Computed values

Calculations on CuPt-ordered GaAlAs2 (R3m) with GFN1-xTB (tight binding) yield a unit cell volume (hexagonal axes) of 273.9 Å³, a number of formula units Z of 3 and a volume per atom of 22.82 Å³. With SOGGA, we obtain for K₂Li₂SnSe₄ (potassium lithium tin selenide) (C2/m, monoclinic) a unit cell volume of 432.2 Å³ and a number of atoms in the cell of 18. Calculations on La₄Si₃ (lanthanum silicide) (I4̄3d, cubic) with DFT (PBEsol) yield a volume of the unit cell (Z = 4) of 767.2 Å³ and a volume per atom of 27.40 Å³. With r2SCAN meta-GGA, we obtain for YLiOSe (P3m1, trigonal) a unit cell volume of 75.65 Å³ and a number of formula units Z of 1. With r2SCAN meta-GGA, we obtain for AlGaV2O8 (C2/m) a unit cell volume of 266.5 Å³ and a number of atoms in the cell of 24. With DFT-LDA, we obtain for intermetallic Ti₂ZnSn (P4/mmm, tetragonal) a cell volume V of 65.13 Å³, a number of atoms in the cell of 4 and a volume per atom of 16.28 Å³. Calculations on intermetallic Ti₄GaSn (C2/m, monoclinic) with r2SCAN meta-GGA yield a unit cell volume of 206.4 Å³, a number of atoms in the cell of 12 and a volume per atom of 17.20 Å³. With SevenNet-l3i5 (machine-learned potential), we obtain for intermetallic Ta₂RuCo (P4/mmm, tetragonal) a volume of the conventional unit cell of 60.40 Å³ and a number of atoms in the cell of 4. With r2SCAN meta-GGA, we obtain for YAgS₂ (yttrium silver sulfide) (R3m, rhombohedral) a unit cell volume (hexagonal axes) of 284.5 Å³ and a number of atoms in the cell of 12. Calculations on cubic rubidium hexabromostannate with DFT (PBE) yield a unit cell volume of 1331 Å³ and a number of atoms in the cell of 36. Calculations on 3R graphite (carbon) with r2SCAN+rVV10 yield a volume of the unit cell (hexagonal axes) of 52.43 Å³ and a number of atoms in the cell of 6. Calculations on zirconium silicon telluride (P4/nmm, tetragonal) with r2SCAN+rVV10 yield a volume of the unit cell (Z = 2) of 134.0 Å³. Calculations on zirconium germanate (C2/m, monoclinic) with r2SCAN meta-GGA yield a unit cell volume of 312.0 Å³ and a number of formula units Z of 4. With DFT (PBEsol), we obtain for InGa₂Al₃N₆ (indium gallium aluminum nitride) (Pm, monoclinic) a cell volume of 138.3 Å³ and a number of atoms in the cell of 12. With HSE06 hybrid DFT, we obtain for In4AlN2Sb3 (R3m) a unit-cell volume (hexagonal axes, 30 atoms) of 751.1 Å³. With DFT (PBEsol), we obtain for intermetallic Co₄CuIn₅ (P4/mmm, tetragonal) a unit cell volume (Z = 1) of 148.9 Å³.